Calculated properties

Crystal  Symmetry  Method  Remark  Highest-frequency Γ mode without LO–TO splitting [cm^-1]
BaYB2O6  #148  HSE06  without LO-TO splitting  1264
RbLiHgF6  #149  PET-MAD-S 1.6 (machine-learned potential)  without LO-TO splitting  466